Simulation summary

Pd8SbTe2 in C2/m, No. 12 was studied in DFT-r2SCAN, where its plasma frequency equals 4.05 eV, its √⟨v_F²⟩ equals 4.96 ×10⁵ m/s, its interconnect figure of merit ρλ equals 16.1 ×10⁻¹⁶ Ω m², its minimum plasma frequency equals 3.05 eV, its max. plasma freq. equals 4.51 eV and its resistivity–mean free path product along the best axis equals 13.7 ×10⁻¹⁶ Ω m².
CsRbBr4 in C2/m was studied in DFT-r2SCAN, where its ΔH_f equals -1.49 eV/atom.
Within r²SCAN shifted to the HSE06 gap, KIr(PO4)2 in C2/m, No. 12 is found to have a computed onset energy in excess of the band gap E_g of 0.01 eV, a photon energy at which the direct absorption coefficient reaches 10 μm⁻¹ of 1.60 eV and a theoretical maximum power conversion efficiency of a 0.5 μm thick solar cell from direct absorption of 31.1 %.
PtAsS in Pmn2_1, No. 31 was studied in SevenNet-l3i5 (machine-learned potential), where its minimum optical phonon frequency ω_min at the Γ point (imaginary modes negative) equals 65.30 cm⁻¹.